Computed values

We ran r2SCAN+rVV10 on Li₃ZnInSi₂ (space group R3m) and found that its net magnetic moment per f.u. is 0.00 μ_B.

When LiVF₄ (space group Cmmm) is calculated with WC (remark: another spin order may be lower), the net magnetic moment per f.u. is 2.00 μ_B.

We ran BEEF-vdW on HfCoNiIn (space group I4̄m2) (remark: another spin order may be lower) and found that its net magnetic moment per f.u. is 1.04 μ_B.

When Re₂SeTe₃ (space group P3m1) is calculated with rev-vdW-DF2 (remark: another spin order may be lower), the net magnetic moment per f.u. is 0.54 μ_B.

We ran HSE06 on La5NiI5 (space group C2/m) and found that its net magnetic moment per f.u. is 0.00 μ_B.

We ran r2SCAN+U on LiCaVF6 (space group P312) and found that its net magnetic moment per f.u. is 2.00 μ_B.

We ran r2SCAN on Ti₃TaO₈ (space group P2/m) (remark: another spin order may be lower) and found that its net magnetic moment per f.u. is 0.95 μ_B.

We ran r2SCAN+rVV10 on GeF₃ (space group R3̄) and found that its net magnetic moment per f.u. is 0.00 μ_B.

We ran r2SCAN+rVV10 on Cd₂InBi₅ (space group Cm) and found that its net magnetic moment per f.u. is 0.00 μ_B.

We ran r2SCAN on ZnGaAlS4 (space group I-4) and found that its net magnetic moment per f.u. is 0.00 μ_B.

We ran r2SCAN+rVV10 on berndtite (tin disulfide) (space group P3̄m1) and found that its net magnetic moment per f.u. is 0.00 μ_B.

We ran r2SCAN on CePdSn (space group P6̄2m) (remark: the magnetic order is undecided) and found that its net magnetic moment per f.u. is 0.00 μ_B.

When RbAgTa₂O₆ (space group R3) is calculated with r2SCAN, the net magnetic moment per f.u. is 0.00 μ_B.

We ran r2SCAN on ZrCo₄Zn (space group F4̄3m) and found that its net magnetic moment per f.u. is 5.61 μ_B.

We ran r2SCAN on Fe₂AsSe₃ (space group P2₁/c) and found that its net magnetic moment per f.u. is 0.00 μ_B.

When Fe5OsBe4Si6 (space group P4/mmm) is calculated with PBEsol, the net magnetic moment per f.u. is 0.00 μ_B.

When VMnFe₄ (space group F4̄3m) is calculated with PBEsol (remark: doubtful; another spin order may be lower), the net magnetic moment per f.u. is 9.21 μ_B.

We ran r2SCAN+rVV10 on MnNi₇ (space group Fm3̄m) and found that its net magnetic moment per f.u. is 8.42 μ_B.

When USiS (space group P4/nmm) is calculated with PBEsol (remark: other calculations of this phase find no net moment), the net magnetic moment per f.u. is 1.66 μ_B.

We ran PBEsol on stannite-type CuMn₂InSe₄ and found that its net magnetic moment per f.u. is 0.00 μ_B.

When RbK₂UCl₆ (space group R3) is calculated with r2SCAN+U, the net magnetic moment per f.u. is 3.0 μ_B.

When C16 Zr₂Ni is calculated with revPBE+D3, the net magnetic moment per f.u. is 0.00 μ_B.

We ran r2SCAN+rVV10 on Tl3Y2Br9 (space group P-3m1) and found that its net magnetic moment per f.u. is 0.00 μ_B.

We ran r2SCAN+rVV10 on neodymium bromide (NdBr₃) (space group Cmcm) (remark: 4f moments left out) and found that its net magnetic moment per f.u. is 0.00 μ_B.